orthorhombic NiPdPt (Cmcm, orthorhombic)
functional: r2SCAN
ρλ product along the least favorable axis: 14.7 ×10⁻¹⁶ Ω m²
spin polarisation of the current: 30 %

ZrTiN (C2/m)
functional: r2SCAN
ρλ product along the least favorable axis: 26.6 ×10⁻¹⁶ Ω m²
spin polarisation of the current: 7 %

monoclinic Mg4GaSn (C2/m, monoclinic)
functional: r2SCAN
ρλ product along the least favorable axis: 11.2 ×10⁻¹⁶ Ω m²

tetragonal Ti3Co2Au (P4/mmm, tetragonal)
functional: r2SCAN
ρλ product along the least favorable axis: 17.0 ×10⁻¹⁶ Ω m²
spin polarisation of the current: 36 %

orthorhombic Sn5PTe4 (Imm2, orthorhombic)
functional: r²SCAN+rVV10
ρλ product along the least favorable axis: 30.8 ×10⁻¹⁶ Ω m²

Hf2NiPd3Al2 (P3m1)
functional: r2SCAN
ρλ product along the least favorable axis: 21.2 ×10⁻¹⁶ Ω m²

tetragonal Pt6AlGe (P4/mmm, tetragonal)
functional: r2SCAN
ρλ product along the least favorable axis: 19.4 ×10⁻¹⁶ Ω m²

Hf2Se3 (C2/c)
functional: r2SCAN
ρλ product along the least favorable axis: 45.2 ×10⁻¹⁶ Ω m²

Ca3CoGa3Ge2 (P-62m)
functional: r2SCAN
ρλ product along the least favorable axis: 40.9 ×10⁻¹⁶ Ω m²

Sr2PdGe3 (Fmmm)
functional: r2SCAN
ρλ product along the least favorable axis: 60.1 ×10⁻¹⁶ Ω m²

tetragonal La2Y2Ag (I4/mmm, tetragonal)
functional: r2SCAN
ρλ product along the least favorable axis: 33.6 ×10⁻¹⁶ Ω m²
spin polarisation of the current: -10 %

Mn2RhPd (Cmmm)
functional: r2SCAN
ρλ product along the least favorable axis: 13.8 ×10⁻¹⁶ Ω m²

orthorhombic Co3Rh (Pmm2, orthorhombic)
functional: r2SCAN
ρλ product along the least favorable axis: 10.7 ×10⁻¹⁶ Ω m²
spin polarisation of the current: 45 %

Sc4MgIr2Ga (R-3m)
functional: r2SCAN
ρλ product along the least favorable axis: 26.3 ×10⁻¹⁶ Ω m²

rhombohedral Pd4In3Ga (R3, rhombohedral)
functional: r2SCAN
ρλ product along the least favorable axis: 15.8 ×10⁻¹⁶ Ω m²

tetragonal Pd9CuGa2 (P4/mmm, tetragonal)
functional: r2SCAN
ρλ product along the least favorable axis: 11.5 ×10⁻¹⁶ Ω m²